First-principles data

crystal & symmetry & theory & DOS at the Fermi level (SOC included) [per eV per atom] \\
\hline
IrZnAsO6 & P-31c & r²SCAN & 0.12 \\